Calculated properties

With r2SCAN meta-GGA, we obtain for NiCuSi [P$\bar{6}$2m] a conventional cell volume of 105.9 Å³, a number of atoms in the cell of 9 and a volume per atom of 11.77 Å³.
With AM05, we obtain for bcc Fe [Im-3m] a cell volume V of 21.65 Å³ and a number of atoms in the cell of 2.
With DFT (PBE), we obtain for ScTe [Cmcm] a unit cell volume of 244.0 Å³ and a number of atoms in the cell of 8.
Calculations on Zr6NiAl2 [P-62m] with r2SCAN meta-GGA yield a unit cell volume (Z = 1) of 182.7 Å³ and a volume per atom of 20.30 Å³.